{"compound": "ferrous chloride", "space_group": "R-3m, no. 166", "system": "freestanding sheet, 2-layer stack", "method": "GGA-PBEsol", "density of states within about 0.2 eV of the Fermi level [states/eV per atom]": 0.854, "spin polarisation near the Fermi level [%]": -100, "largest spin moment on one atom [μB]": 3.403}
{"compound": "CsCl-type LuCd", "method": "LDA+SOC", "density of states within about 0.2 eV of the Fermi level [states/eV per atom]": 0.840, "mean Fermi velocity [10⁵ m/s]": 4.203}
{"compound": "C15 TaV2", "space_group": "Fd-3m, no. 227", "system": "at 6 GPa", "method": "r²SCAN", "density of states within about 0.2 eV of the Fermi level [states/eV per atom]": 1.257}
{"compound": "Au-Sn compound Au3Sn", "space_group": "P-6m2, no. 187", "system": "at 5 GPa", "method": "LDA", "density of states within about 0.2 eV of the Fermi level [states/eV per atom]": 0.309, "mean Fermi velocity [10⁵ m/s]": 11.46}